First-principles data

LiAgAl2Sn2Se8 (Imm2), ε_[001] = +1.5%, uniaxial; r2SCAN meta-GGA; longest distance from Ag to its first shell of neighbours 2.616 Å; mean transverse strain -0.571 %